crystal; symmetry; method; formation energy [eV per atom]
BaY₃F₁₁; Pmma, orthorhombic; r2SCAN; -4.30